Calculated properties

When RbCoO₂ (I4̄2d) is calculated with hybrid DFT (HSE06), the calculated minimum direct energy gap is 2.84 eV and the D_calc is 4.50 g/cm3. Experiment gives RbCoO2 (orthorhombic, Pbca) a density of 4.46 g/cm³ (powder, directly measured, not X-ray density). When Hg₃In₂Se₆ (R3) is calculated with hybrid DFT (HSE06), the calculated minimum direct energy gap is 0.95 eV and the calculated band gap with SOC is 0.81 eV. We ran hybrid DFT (HSE06) on SI₂O₆ (iodosyl sulfate) (C2/c) and found that its calculated minimum direct energy gap is 3.23 eV. We ran hybrid DFT (HSE06) on Sr₃MoO₆ (R3̄) and found that its calculated minimum direct energy gap is 3.89 eV. When Cs₂BeGeSe₄ (Fddd) is calculated with hybrid DFT (HSE06), the calculated minimum direct energy gap is 3.04 eV. When T′-Sm2CuO4 (I4/mmm) is calculated with DFT (r2SCAN) (remark: 4f levels left out), the calculated minimum direct energy gap is 0.91 eV. When CsBa₇Ge₃Bi (Pm) is calculated with hybrid DFT (HSE06), the calculated minimum direct energy gap is 0.45 eV. When BaHgO2 (R-3m) is calculated with hybrid DFT (HSE06), the calculated minimum direct energy gap is 3.99 eV.